Calculated properties

Q: What does r2SCAN+rVV10 give for Pbam Ru5Si3(010) on P63/mmc Ta2GaC(0001)?
A: The separation work is 5.35 J m-2, the d_min (film–substrate) is 2.48 Å and the junction contact potential is -0.40 eV.

Q: What does r2SCAN+rVV10 give for the hexagonal WC(10-10)/tetragonal Cu2CdSiTe4(001) interface (remark: this method failed a lab check: work of separation)?
A: The separation work is 0.978 J m-2.

Task: estimate the r2SCAN+rVV10 result for the orthorhombic TiSi(110)/hexagonal NbSe2(0001) interface.
Answer: separation work 1.09 J m-2, d_min (film–substrate) 2.42 Å and junction contact potential -1.65 eV

Q: What does r2SCAN+rVV10 give for the orthorhombic BaPd(010)/rhombohedral MgCN2(01-12) interface (remark: this method failed a lab check: work of separation)?
A: The separation work is 0.396 J m-2.

Q: What does r2SCAN+rVV10 give for the rhombohedral Bi3Se4(0001)/cubic V3Sb(111) interface?
A: The separation work is 2.84 J m-2, the d_min (film–substrate) is 2.37 Å and the junction contact potential is 1.18 eV.

Q: What does r2SCAN+rVV10 give for the tetragonal AlInP2(112) [zincblende (110)]/tetragonal InGaP2(112) [zincblende (110)] interface, coincidence cell 2?
A: The separation work is 1.93 J m-2, the closest approach of atoms across the junction is 2.37 Å and the interface dipole is -0.02 eV.

Task: estimate the r2SCAN+rVV10 result for the rhombohedral CaCN2(11-20)/trigonal La2O2S(01-11) interface.
Answer: separation work 0.73 J m-2, d_min (film–substrate) 2.22 Å and interface dipole -0.51 eV

Q: What does r2SCAN+rVV10 give for the cubic Ag(111)/SiC(110) (F-43m) interface (remark: this method failed a lab check: work of separation)?
A: The separation work is 1.86 J m-2.

Task: estimate the r2SCAN+rVV10 result for the tetragonal Hf3Ge(100)/rhombohedral La4Ti3O12(10-14) interface (remark: this method failed a lab check: work of separation).
Answer: separation work 2.33 J m-2

Q: What does r2SCAN+rVV10 give for the tetragonal MgF2(101)/orthorhombic Mg2PN3(100) interface?
A: The separation work is 1.80 J m-2, the d_min (film–substrate) is 1.93 Å and the interface dipole is 1.51 eV.

Task: estimate the r2SCAN+rVV10 result for Cmcm LaRh(010) on Fm-3m Au(100).
Answer: separation work 2.63 J m-2, d_min (film–substrate) 3.05 Å and junction contact potential -2.25 eV

Q: What does r2SCAN+rVV10 give for TiN(001) on top of ZnWO4(010) (remark: this method failed its lab check)?
A: The ideal work of separation (W_sep) is 0.81 J m-2, the Wad (capped at 2γ_metal) is 0.81 J m-2 and the equilibrium contact angle is 123 deg.

Task: estimate the r2SCAN+rVV10 result for the cubic RbCl(100)/trigonal SnS2(0001) interface.
Answer: separation work 0.214 J m-2, d_min (film–substrate) 3.55 Å and interface dipole -0.159 eV

Q: What does r2SCAN+rVV10 give for the hexagonal FeSn(0001)/hexagonal LaZn5(0001) interface?
A: The separation work is 3.26 J m-2, the d_min (film–substrate) is 2.53 Å and the junction contact potential is 0.06 eV.

Task: estimate the r2SCAN+rVV10 result for Ag(001) on La-ended La2SiO5(010) (X1 oxyorthosilicate structure) (remark: this method failed a lab check: a work of adhesion's change between two substrates).
Answer: ideal work of separation (W_sep) 0.650 J m-2, Wad (capped at 2γ_metal) 0.651 J m-2 and equilibrium contact angle 120 deg

Task: estimate the r2SCAN+rVV10 result for the tetragonal SnF4(001)/tetragonal SmSF(001) interface, coincidence cell 2.
Answer: separation work 0.694 J m-2, d_min (film–substrate) 2.21 Å and interface dipole 1.83 eV

Q: What does r2SCAN+rVV10 give for the hexagonal Ti2AlC(0001)/cubic NaI(100) interface (remark: this method failed a lab check: work of separation)?
A: The separation work is 0.827 J m-2.

Task: estimate the r2SCAN+rVV10 result for the cubic KZnF3(110)/orthorhombic LaInO3(100) interface.
Answer: separation work 2.01 J m-2, d_min (film–substrate) 1.94 Å and interface dipole 0.50 eV

Q: What does r2SCAN+rVV10 give for Pm-3m LuMg(100) on P42/nmc ZrO2(001) (remark: this method failed a lab check: work of separation)?
A: The separation work is 3.23 J m-2.

Q: What does r2SCAN+rVV10 give for the cubic Li2O(111)/rhombohedral CuRhO2(10-11) interface?
A: The separation work is 1.00 J m-2, the d_min (film–substrate) is 1.87 Å and the interface dipole is -2.46 eV.

Q: What does r2SCAN+rVV10 give for the cubic RbI(100)/cubic NaCl(100) interface?
A: The separation work is 0.174 J m-2, the d_min (film–substrate) is 3.39 Å and the interface dipole is -0.252 eV.

Q: What does r2SCAN+rVV10 give for the orthorhombic Fe3C(011)/orthorhombic NiSb2(010) interface?
A: The separation work is 2.38 J m-2, the d_min (film–substrate) is 2.48 Å and the junction contact potential is -0.70 eV.

Q: What does r2SCAN+rVV10 give for the hexagonal Zr5Ge3(0001)/hexagonal CaIn2P2(0001) interface (remark: this method failed a lab check: work of separation)?
A: The separation work is 2.56 J m-2.

Task: estimate the r2SCAN+rVV10 result for P63/mmc Ti2AlC(0001) on I4/mmm Th2N2Te(103) (remark: this method failed a lab check: work of separation).
Answer: separation work 2.37 J m-2